Computed values

Ca3SrSe4 in R-3m, #166 by r2SCAN+rVV10 → cell volume (hexagonal axes) 646.1 Å³, number of atoms in the cell 24